At the r2SCAN meta-GGA level, SrCa2BN3 (P4/mmm, No. 123) shows an energy separation between the two highest valence bands of 0.00 eV. At the r2SCAN+rVV10 with HSE06 band edges level, a potassium-site vacancy in KAgHfTe2Se (P21/m, No. 11) (under the most favorable growth conditions for the defect) shows a defect formation energy at mid-gap of -0.02 eV.